Crystal; Space group; System; Theory; Result
Hg1 Pb2 S6 Sn3; Cm; -; PBEsol; "G_VRH 20.28 GPa; VRH Young's modulus 52.07 GPa; Poisson's ratio from the Hill-averaged bulk and shear moduli 0.284; longitudinal sound velocity vl (polycrystalline) 3.182 km s⁻¹; aggregate shear-wave velocity VS 1.748 km s⁻¹; Debye temperature (elastic) 200.4 K"
Ba3 Ge2 In2; Immm; -; r²SCAN; "EFG Vzz (In) -2.49 ×10²¹ V/m²; EFG asymmetry (In) 0.48; magnitude of the In quadrupole coupling constant 46.4 MHz; highest zero-field quadrupole resonance frequency of the In nuclei 7.59 MHz; EFG Vzz (Ge) -5.62 ×10²¹ V/m²; EFG asymmetry (Ge) 0.60"
Fe1 Mn3 Nb4; Pmmm; biaxial ε∥ = +1.6%, (010) plane; PBEsol; "D(E) averaged from about 0.2 eV below to about 0.2 eV above EF 0.644 states/eV per atom; spin polarisation in the vicinity of the Fermi level 42.40 %; maximum site-projected spin moment 0.850 Bohr magnetons; strain energy 6.624 meV/atom; mean in-plane stress σ∥ (positive = tensile) 4.880 GPa"
TiCrPt6; P4/mmm; -; r²SCAN; "shear modulus G 106 GPa; modulus of elasticity 277 GPa; Poisson coefficient 0.31; calculated density 17.6 g cm⁻³; bulk modulus 245 GPa; A^U 0.22"
Ba5 In2 Sb6; Pbam; -; r²SCAN+rVV10; "EFG Vzz (In) 9.58 ×10²¹ V/m²; EFG asymmetry (In) 0.09; magnitude of the In quadrupole coupling constant 179 MHz; highest zero-field quadrupole resonance frequency of the In nuclei 29.8 MHz"
Li2Fe2TiO5; P1; -; r²SCAN+U; effective mass of electrons in the [1−10] direction 2.1 m_0
GaSe; P-6m2; F on Se's site, site 2g at 0 0 0.35; r²SCAN+rVV10 with HSE06 band edges; "number of unpaired spins in charge state +1 0.00; number of unpaired spins in charge state 0 1; number of unpaired spins in charge state -1 0.00"
Ga2 Ni1 Pt1 Ti2; P-6m2; -; r²SCAN; "EFG Vzz (Ti) -3.71 ×10²¹ V/m²; EFG asymmetry (Ti) 0.03; magnitude of the Ti quadrupole coupling constant 22.2 MHz; highest zero-field quadrupole resonance frequency of the Ti nuclei 4.75 MHz; EFG Vzz (Ni) 2.32 ×10²¹ V/m²; EFG asymmetry (Ni) 0.05"